DFT results

When CaSn2As2 (P-3m1, No. 164) is calculated with HSE06, the volume of the conventional unit cell is 139.1 Å³ and the number of formula units Z is 1.
When B2 CoGa (Pm-3m, No. 221) is calculated with r2SCAN, the volume of the conventional unit cell is 23.01 Å³ and the number of formula units Z is 1.